Crystal & Space group & Theory & Remark & Result \\
\hline
TlCl2 & I41/a & r2SCAN+rVV10 & - & cell volume V 733.4 Å³; number of atoms in the cell 24 \\
BiCrO3 & P4mm & MACE-MPA-0 (machine-learned potential) & not the ground state & volume of the unit cell (5 atoms) 63.22 Å³ \\